According to r²SCAN, GaSi2P (Pmm2, no. 25) has a conventional cell volume (Z = 5) of 404.2 Å³ and a volume per atom of 20.21 Å³.
According to r²SCAN, CsMoO2N (Pbcm, no. 57) has a conventional cell volume of 420.4 Å³ and a number of atoms in the cell of 20.
At the r²SCAN level, Sr2ZnAl3 (Cm, no. 8) shows a conventional cell volume (Z = 2) of 295.6 Å³ and a volume per atom of 24.63 Å³.
According to r²SCAN, Y2NiIr4Si3 (P-4m2, no. 115) has a conventional cell volume (10 atoms) of 164.3 Å³ and a volume per atom of 16.43 Å³.